DFT results

[DFT-r2SCAN] Nb1 Ru5 Sc4 (#123): energy above the convex hull = 22 meV/atom, cohesive energy E_c = 5.99 eV/atom, electronic density of states at the Fermi level N(E_F) = 0.50 per eV per atom, γ_band = 11.8 mJ/(mol K²), mass per unit volume = 7.98 g/cc
[DFT-r2SCAN] Fr2In3 (I4/mmm): energy above the convex hull = 0.0 meV/atom, electronic density of states at the Fermi level N(E_F) = 0.06 per eV per atom, γ_band = 0.75 mJ/(mol K²), mass per unit volume = 6.21 g/cc, formation energy per atom including spin-orbit coupling = -0.266 eV/atom
[DFT-r2SCAN] Ir1 Ni2 Sc3 (#123): energy above the convex hull = 18 meV/atom, cohesive energy E_c = 5.44 eV/atom, electronic density of states at the Fermi level N(E_F) = 0.53 per eV per atom, γ_band = 7.50 mJ/(mol K²), mass per unit volume = 7.72 g/cc, formation energy per atom including spin-orbit coupling = -0.682 eV/atom
[DFT-r2SCAN] Al2 La2 Mg1 (#127): energy above the convex hull = 77 meV/atom, cohesive energy E_c = 3.67 eV/atom, electronic density of states at the Fermi level N(E_F) = 0.95 per eV per atom, γ_band = 11.20 mJ/(mol K²), mass per unit volume = 4.17 g/cc
[DFT-r2SCAN] ordered Mg0.5Zn0.5Al3 (#38): energy above the convex hull = 57 meV/atom, cohesive energy E_c = 3.07 eV/atom, electronic density of states at the Fermi level N(E_F) = 0.36 per eV per atom, γ_band = 3.40 mJ/(mol K²), mass per unit volume = 3.17 g/cc
[DFT-r2SCAN] Fe1 Ga1 Ti2 (#123): energy above the convex hull = 31 meV/atom, cohesive energy E_c = 4.59 eV/atom, electronic density of states at the Fermi level N(E_F) = 0.46 per eV per atom, γ_band = 4.36 mJ/(mol K²), mass per unit volume = 6.28 g/cc
[DFT-r2SCAN] Hf1 In3 Zr2 (#65): energy above the convex hull = 0.0 meV/atom, cohesive energy E_c = 4.53 eV/atom, electronic density of states at the Fermi level N(E_F) = 0.57 per eV per atom, γ_band = 8.10 mJ/(mol K²), mass per unit volume = 8.98 g/cc, formation energy per atom including spin-orbit coupling = -0.382 eV/atom
[DFT-r2SCAN] MoFe4Pt (F-43m): energy above the convex hull = 119 meV/atom, cohesive energy E_c = 5.03 eV/atom, electronic density of states at the Fermi level N(E_F) = 0.58 per eV per atom, γ_band = 8.28 mJ/(mol K²), mass per unit volume = 11.15 g/cc, formation energy per atom including spin-orbit coupling = -0.028 eV/atom
[DFT-r2SCAN] Ir1 Mn8 Mo3 (#156): energy above the convex hull = 164 meV/atom, cohesive energy E_c = 4.11 eV/atom, electronic density of states at the Fermi level N(E_F) = 0.81 per eV per atom, γ_band = 22.9 mJ/(mol K²), mass per unit volume = 9.65 g/cc, formation energy per atom including spin-orbit coupling = 0.041 eV/atom
[DFT-r2SCAN] NbNi2Rh6 (C2/m): energy above the convex hull = 75 meV/atom, cohesive energy E_c = 5.56 eV/atom, electronic density of states at the Fermi level N(E_F) = 1.12 per eV per atom, γ_band = 23.85 mJ/(mol K²), mass per unit volume = 11.33 g/cc
[DFT-r2SCAN] As1 Ge2 Sc6 Se3 (#12): energy above the convex hull = 0.0 meV/atom, cohesive energy E_c = 5.08 eV/atom, electronic density of states at the Fermi level N(E_F) = 0.20 per eV per atom, γ_band = 5.6 mJ/(mol K²), mass per unit volume = 4.84 g/cc
[DFT-r2SCAN] Na1 P2 Ru2 (#139): energy above the convex hull = 0.0 meV/atom, cohesive energy E_c = 4.79 eV/atom, electronic density of states at the Fermi level N(E_F) = 0.47 per eV per atom, γ_band = 5.55 mJ/(mol K²), mass per unit volume = 6.16 g/cc
[r2SCAN+rVV10] Ba6 Ge2 N1 O1 (#14): energy above the convex hull = 25 meV/atom, cohesive energy E_c = 4.02 eV/atom, electronic density of states at the Fermi level N(E_F) = 0.74 per eV per atom, γ_band = 17.5 mJ/(mol K²), mass per unit volume = 5.37 g/cc
[DFT-r2SCAN] Au15 Pt1 (#187): energy above the convex hull = 12 meV/atom, cohesive energy E_c = 3.55 eV/atom, electronic density of states at the Fermi level N(E_F) = 0.34 per eV per atom, γ_band = 13.0 mJ/(mol K²), mass per unit volume = 18.77 g/cc, formation energy per atom including spin-orbit coupling = 0.013 eV/atom
[DFT-r2SCAN] FeNiPd (C2/m): energy above the convex hull = 57 meV/atom, cohesive energy E_c = 4.56 eV/atom, electronic density of states at the Fermi level N(E_F) = 0.61 per eV per atom, γ_band = 4.29 mJ/(mol K²), mass per unit volume = 9.68 g/cc
[DFT-r2SCAN] Ga1 Hf3 N1 (#63): energy above the convex hull = 0.0 meV/atom, cohesive energy E_c = 6.47 eV/atom, electronic density of states at the Fermi level N(E_F) = 0.47 per eV per atom, γ_band = 5.55 mJ/(mol K²), mass per unit volume = 12.6 g/cc, formation energy per atom including spin-orbit coupling = -1.132 eV/atom
[DFT-r2SCAN] Mo2 Ti3 Zn1 (#65): energy above the convex hull = 23 meV/atom, cohesive energy E_c = 4.62 eV/atom, electronic density of states at the Fermi level N(E_F) = 0.83 per eV per atom, γ_band = 11.76 mJ/(mol K²), mass per unit volume = 7.12 g/cc
[DFT-r2SCAN] Cr2 Ni1 Rh6 (#12): energy above the convex hull = 64 meV/atom, cohesive energy E_c = 4.99 eV/atom, electronic density of states at the Fermi level N(E_F) = 0.93 per eV per atom, γ_band = 19.62 mJ/(mol K²), mass per unit volume = 10.78 g/cc
[DFT-r2SCAN] Cu2 O10 P3 (#11): energy above the convex hull = 52 meV/atom, cohesive energy E_c = 4.89 eV/atom, electronic density of states at the Fermi level N(E_F) = 0.14 per eV per atom, γ_band = 5.0 mJ/(mol K²), mass per unit volume = 3.76 g/cc
[DFT-r2SCAN] Ca8Pd2Ga (Cm): energy above the convex hull = 86 meV/atom, cohesive energy E_c = 2.86 eV/atom, electronic density of states at the Fermi level N(E_F) = 0.58 per eV per atom, γ_band = 15.0 mJ/(mol K²), mass per unit volume = 2.95 g/cc
[DFT-r2SCAN] Ga1 Ni14 Sb1 (#123): energy above the convex hull = 42 meV/atom, cohesive energy E_c = 4.47 eV/atom, electronic density of states at the Fermi level N(E_F) = 1.11 per eV per atom, γ_band = 41.8 mJ/(mol K²), mass per unit volume = 9.38 g/cc, formation energy per atom including spin-orbit coupling = -0.059 eV/atom
[DFT-r2SCAN] Ir1 La1 Si2 (#166): energy above the convex hull = 28 meV/atom, cohesive energy E_c = 6.08 eV/atom, electronic density of states at the Fermi level N(E_F) = 0.37 per eV per atom, γ_band = 3.48 mJ/(mol K²), mass per unit volume = 8.30 g/cc, formation energy per atom including spin-orbit coupling = -0.983 eV/atom
[DFT-r2SCAN] Rh4 Sc2 Sn1 Zn1 (#166): energy above the convex hull = 0.0 meV/atom, cohesive energy E_c = 5.24 eV/atom, electronic density of states at the Fermi level N(E_F) = 0.15 per eV per atom, γ_band = 2.72 mJ/(mol K²), mass per unit volume = 9.16 g/cc, formation energy per atom including spin-orbit coupling = -0.912 eV/atom
[DFT-r2SCAN] C1 Ga1 Mo2 (#187): energy above the convex hull = 110 meV/atom, cohesive energy E_c = 5.49 eV/atom, electronic density of states at the Fermi level N(E_F) = 0.53 per eV per atom, γ_band = 5.04 mJ/(mol K²), mass per unit volume = 8.72 g/cc [lab value: C1 Ga1 Mo2 (P63/mmc): density 8.79 g/cm³ (theoretical density from lattice parameters)]
[DFT-r2SCAN] inverse Heusler Fe2RhGe: energy above the convex hull = 62 meV/atom, cohesive energy E_c = 4.88 eV/atom, electronic density of states at the Fermi level N(E_F) = 0.56 per eV per atom, γ_band = 5.24 mJ/(mol K²), mass per unit volume = 9.39 g/cc
[DFT-r2SCAN] CeGd3S4 (C2/m): energy above the convex hull = 2 meV/atom, cohesive energy E_c = 5.77 eV/atom, electronic density of states at the Fermi level N(E_F) = 0.52 per eV per atom, γ_band = 9.76 mJ/(mol K²), mass per unit volume = 6.84 g/cc
[DFT-r2SCAN] Au3 Ga1 Zr2 (#25): energy above the convex hull = 54 meV/atom, cohesive energy E_c = 4.69 eV/atom, electronic density of states at the Fermi level N(E_F) = 0.54 per eV per atom, γ_band = 7.62 mJ/(mol K²), mass per unit volume = 12.71 g/cc, formation energy per atom including spin-orbit coupling = -0.639 eV/atom
[DFT-r2SCAN] S3 Sc6 Sn1 (#11): energy above the convex hull = 92 meV/atom, cohesive energy E_c = 5.01 eV/atom, electronic density of states at the Fermi level N(E_F) = 0.51 per eV per atom, γ_band = 12.1 mJ/(mol K²), mass per unit volume = 3.92 g/cc, formation energy per atom including spin-orbit coupling = -1.386 eV/atom
[DFT-r2SCAN] Al4 Ir1 La2 Pd3 (#115): energy above the convex hull = 11 meV/atom, cohesive energy E_c = 5.07 eV/atom, electronic density of states at the Fermi level N(E_F) = 0.71 per eV per atom, γ_band = 16.8 mJ/(mol K²), mass per unit volume = 7.66 g/cc, formation energy per atom including spin-orbit coupling = -0.896 eV/atom
[DFT-r2SCAN] La2Zn4Al3Ge (P-4m2): energy above the convex hull = 61 meV/atom, cohesive energy E_c = 3.31 eV/atom, electronic density of states at the Fermi level N(E_F) = 0.29 per eV per atom, γ_band = 6.8 mJ/(mol K²), mass per unit volume = 5.78 g/cc
[DFT-r2SCAN] In1 La2 Pt3 Si4 (#115): energy above the convex hull = 20 meV/atom, cohesive energy E_c = 5.63 eV/atom, electronic density of states at the Fermi level N(E_F) = 0.31 per eV per atom, γ_band = 7.2 mJ/(mol K²), mass per unit volume = 9.50 g/cc, formation energy per atom including spin-orbit coupling = -1.022 eV/atom
[DFT-r2SCAN] Ag1 Bi2 Pd8 (#71): energy above the convex hull = 22 meV/atom, cohesive energy E_c = 3.84 eV/atom, electronic density of states at the Fermi level N(E_F) = 0.41 per eV per atom, γ_band = 10.7 mJ/(mol K²), mass per unit volume = 11.91 g/cc, formation energy per atom including spin-orbit coupling = -0.141 eV/atom